At the HSE06 with spin–orbit coupling level, BiPd2O4 (P-1, No. 2) shows an intrinsic electrical conductivity divided by the relaxation time at 300 K of 0.00042 ×10¹⁸ per Ω m s, an intrinsic electrical conductivity divided by the relaxation time at 600 K of 0.15 ×10¹⁸ per Ω m s and an intrinsic electrical conductivity divided by the relaxation time at 900 K of 1.2 ×10¹⁸ per Ω m s.

According to r2SCAN, Ca2Pt3Ge4 (Cmce, No. 64) has a DOS at the Fermi level (SOC included) of 0.37 per eV per atom.

At the r2SCAN+rVV10 level, In2GaSnSe6 (C2/c, No. 15) shows an In-5s N(E_F) per eV per In atom of 0.009, an In-5p N(E_F) per eV per In atom of 0.016, a Ga-4s N(E_F) per eV per Ga atom of 0.004, a Ga-4p N(E_F) per eV per Ga atom of 0.026, a Sn-5s N(E_F) per eV per Sn atom of 0.39 and a Sn-5p N(E_F) per eV per Sn atom of 0.023.

According to HSE06, K3Sm(PO4)2 (P21/m, No. 11) (remark: 4f levels left out) has a calculated minimum direct band gap of 6.89 eV.

According to r2SCAN+rVV10, Li3VO4 (Pmn21) has a crystallographic density D_x of 2.72 g/cc, a formation energy ΔE_cp relative to the most competing phases of -151 meV/atom and a cohesive energy per atom of 5.21 eV atom⁻¹.

At the r2SCAN shifted to the HSE06 gap level, NaTl(BH4)2 (R-3m, No. 166) shows a refractive index at 589 nm (E ⊥ c) of 1.80 and a c-axis refractive index at 589 nm of 1.81.

According to HSE06, Ta5Hg (P4/mmm, No. 123) (in the Zr5Hg lattice) has a lowest optical-branch frequency at the BZ center (negative for an imaginary mode) of -27.42 1/cm.

At the HSE06 with spin–orbit coupling level, free holes in AgRhSe2 (R-3m, No. 166) shows a Seebeck coefficient at 600 K and a carrier concentration of 1e+18 cm⁻³ of 556 μV/K, a Seebeck coefficient at 600 K and a carrier concentration of 1e+19 cm⁻³ of 407 μV/K, a Seebeck coefficient at 600 K and a carrier concentration of 1e+20 cm⁻³ of 221 μV/K and a Seebeck coefficient at 600 K and a carrier concentration of 1e+21 cm⁻³ of 88 μV/K.

According to r2SCAN, Mg3Pd2Zn4 (C2/m, No. 12) has a modulus of elasticity in shear of 39.6 GPa, a Young's modulus of elasticity of 102 GPa, a Poisson's ratio ν of 0.29, a crystallographic density D_x of 6.24 g/cc, a hydrostatic bulk modulus of 78.3 GPa and a universal anisotropy of 0.41.

At the r2SCAN level, Y3ScRh8 (R3m) shows a small-sphere absorption in water over the 400–700 nm range of 12 μm²/μm³ and a small-sphere absorption in water over the 700–1350 nm range of 2.9 μm²/μm³.

According to r2SCAN with HSE06 band edges, Li_Sr in SrCa5S6 (C2/m, No. 12) (under the most favorable growth conditions for the defect) has an E_f(q = +1, E_F = E_VBM) of 1.37 eV, an E_f(q = 0, E_F = E_VBM) of 1.39 eV and an E_f(q = -1, E_F = E_VBM) of 1.85 eV.

According to r2SCAN, LaPtGe3 (I4mm, No. 107) has an ω_p of 4.67 eV, a root-mean-square Fermi velocity of 8.34 ×10⁵ m/s, a resistivity–mean free path product (ρλ) of 19.5 ×10⁻¹⁶ Ω m², a minimum unscreened plasma frequency of 3.01 eV, an ω_p,max of 5.31 eV and a product of resistivity and electron mean free path along the most favourable axis of 15.4 ×10⁻¹⁶ Ω m².

According to WC, a (100)-oriented film of Co2Pd2Ni5 (around 10 Å in thickness, indices relative to the ordered structure's axes, outermost Co exchanged for Pt) has a magnetization M of 0.72 μB per atom.

At the PBEsol level, K3RbTl4S4 (P3m1, No. 156) shows an elastic stiffness constant C33 of 26.98 GPa, an elastic stiffness constant C44 of 9.29 GPa, an ω_max(Γ) of the simulation cell of 223.0 1/cm, an excess enthalpy over a mechanical mixture of P3m1 RbTlS and P3m1 KTlS of 0.484 meV/atom, a Poisson's ratio (Hill) of 0.294 and an aggregate compressional wave velocity V_P of 2.392 km/s.

At the r2SCAN+U level, MgMnTeO6 (P312, No. 149) shows a bulk modulus K of 135 GPa.

At the r2SCAN+rVV10 level, 1T-chromium diselenide shows a mean atomic volume of 20.2 Å^3/atom.

At the r2SCAN level, Ru7IrO16 (Immm, No. 71) shows a μ_0M_s of 0.029 T and a spin polarization P at the Fermi energy of -6 %.

According to r2SCAN with spin–orbit coupling, Nb6VFe (I4/mmm) has a magnetocrystalline energy of 0.077 meV per magnetic atom.

At the r2SCAN level, Sc3ZrRh4SbTe3 (110) (P-43m, No. 215) shows a surface energy γ of 1.47 J/m².

According to r2SCAN+rVV10, Co-terminated FeSi-type CoSi(111) with a Na(110) overlayer has an ideal work of separation (W_sep) of 1.43 J/m², a W_adh (upper limit 2 × metal surface energy) of 0.53 J/m², a wetting angle of 0 ° and an interfacial separation of 1.84 angstrom.

At the r2SCAN level, the (01-12) surface of Ca2Mg2Cu3Zn12 (R-3m) shows a surface energy γ of 1.10 J/m².

At the PBEsol level, ScPt5S (P4/mmm, No. 123) shows a DOS within ~0.2 eV of E_F of 0.414 states/eV per atom, a Hill shear modulus of 56.20 GPa, a modulus of elasticity (Hill average) of 154.4 GPa, an elastic stiffness constant C11 of 271.0 GPa, an elastic stiffness constant C12 of 199.4 GPa and an elastic stiffness constant C13 of 160.1 GPa.

At the r2SCAN level, UFeGa (P-62m, No. 189) shows an imaginary part of the interband dielectric function at 3 eV of 15 and an imaginary part of the interband dielectric function at 5 eV of 11.

According to r2SCAN with spin–orbit coupling, electron carriers in SrCuScSe3 (P21/m, No. 11) (remark: The undoped crystal's own electrons and holes change the coefficient by 10 μV/K or more up to 10¹⁸ per cm³ at 600 K and up to 10¹⁹ at 900 K, and the second set's often at heavier doping and lower temperature too. Those values hang on the gap, and on giving electrons and holes the same relaxation time. r2SCAN usually makes a gap too narrow. HSE06 gives these bands a gap of 1.27 eV) has a peak τ-scaled power factor σS²/τ at 300 K of 6.7 ×10¹⁰ W/(m K² s), a peak τ-scaled power factor σS²/τ at 600 K of 13 ×10¹⁰ W/(m K² s) and a peak τ-scaled power factor σS²/τ at 900 K of 18 ×10¹⁰ W/(m K² s).